Computed values

Compound & Symmetry & System & Method & Remark & Optical absorption edge taken at α = 1 μm⁻¹ [eV] \\
\hline
monoclinic Sr₂La₂TaNbV₂O₁₂ & No. 7 & gap: own, wavelength: 589, thickness: 30 & r2SCAN+U with independent particles and r2SCAN+U's gap, where absorption reaches 1 per μm & by direct transitions alone, 0.26 eV above the indirect gap & 1.36 \\